Calculated properties

Crystal	Space group	Method	Result
monoclinic TaTiSi4	#12	r2SCAN meta-GGA	unit cell volume (12 atoms) 171.8 Å³
Al7P4Sb3	R3	r2SCAN meta-GGA	conventional cell volume (hexagonal axes) 1005 Å³; number of atoms in the cell 42; volume per atom 23.93 Å³
PdTe2	P-3m1	r2SCAN+rVV10	unit cell volume 73.73 Å³; number of formula units Z 1
cubic CaIn2O4	#227	r2SCAN meta-GGA	conventional cell volume 799.1 Å³; number of formula units Z 8; volume per atom 14.27 Å³
tetragonal ScInN2	#99	DFT (PBEsol)	conventional cell volume (12 atoms) 142.6 Å³
trigonal In3Al3As2Sb4	#156	DFT (PBEsol)	unit cell volume (Z = 1) 355.9 Å³; volume per atom 29.65 Å³
orthorhombic K2PbO3	#36	r2SCANh	conventional cell volume (24 atoms) 441.4 Å³; volume per atom 18.39 Å³
Hg3S2Te	P63mc	Stillinger-Weber (force field)	volume of the unit cell 331.1 Å³; number of formula units Z 2; volume per atom 27.59 Å³
C17H17NO2S	P-1	r2SCAN+rVV10	unit cell volume (Z = 2) 689.3 Å³
orthorhombic NbNi4	#74	DFT (PBEsol)	volume of the conventional unit cell 233.2 Å³; number of formula units Z 4
Ti2CuAl2	I4mm	r2SCAN meta-GGA	volume of the unit cell (10 atoms) 149.7 Å³
tetragonal AlPS4	#82	DFT (PBEsol)	unit cell volume (12 atoms) 264.1 Å³
monoclinic Pd2SnO6	#12	r2SCAN+rVV10	cell volume V (18 atoms) 211.7 Å³
Ti3Mo2N5	P63/mmc	r2SCAN meta-GGA	unit cell volume (20 atoms) 194.2 Å³
ZrVCu	Imma	DFT (PBEsol)	unit cell volume 184.5 Å³; number of atoms in the cell 12; volume per atom 15.38 Å³
hexagonal BaSn2	#191	rev-vdW-DF2	volume of the conventional unit cell 110.5 Å³; number of atoms in the cell 3
C24H22I6S6	P-1	r2SCAN+rVV10	unit cell volume 865.9 Å³; number of formula units Z 1; volume per atom 14.93 Å³
tetragonal ScCu5Sn2	#123	r2SCAN meta-GGA	unit cell volume (8 atoms) 122.5 Å³
L10 NiPt	P4/mmm	r2SCAN-L	unit cell volume 26.72 Å³; number of formula units Z 1
tetragonal LiCuS	#131	r2SCAN+rVV10	cell volume (Z = 2) 101.2 Å³
monoclinic Zn20O19	#6	r2SCAN meta-GGA	cell volume (39 atoms) 461.0 Å³
hexagonal Cs2Pt	#194	optB88-vdW	cell volume V 233.7 Å³; number of atoms in the cell 6
monoclinic NaAgGa2S2Te2	#5	HSE06 hybrid DFT	volume of the unit cell (16 atoms) 426.4 Å³
monoclinic Ca2V3O8	#12	r2SCAN+U	volume of the unit cell (26 atoms) 313.0 Å³; volume per atom 12.04 Å³
Mo2Ge	I4/mmm	r2SCAN+SOC	cell volume (6 atoms) 90.59 Å³
trigonal PdZnSb2	#164	DFT (PBEsol)	unit cell volume (Z = 1) 84.20 Å³
cubic Cs2KAsF6	#225	HSE06 hybrid DFT	unit cell volume 807.3 Å³; number of formula units Z 4
orthorhombic AlB2N3	#44	DFT-LDA	conventional cell volume (Z = 2) 85.42 Å³
monoclinic MgZn2Cl6	#15	r2SCAN+rVV10	volume of the conventional unit cell (36 atoms) 818.3 Å³; volume per atom 22.73 Å³
trigonal PbGeSeO6	#149	AM05	cell volume V (9 atoms) 116.1 Å³
cubic Zn4SO3	#215	DFT (PBEsol)	unit cell volume (Z = 1) 107.5 Å³; volume per atom 13.44 Å³
tetragonal Fe2VSi	#131	r2SCAN meta-GGA	conventional cell volume 94.80 Å³; number of atoms in the cell 8